Q: What does r²SCAN give for Ag<sub>7</sub>AuGe<sub>2</sub>Sb in Cm, #8?
A: The mean interatomic distance between germanium and its 12 nearest neighbouring atoms is 2.936 Å.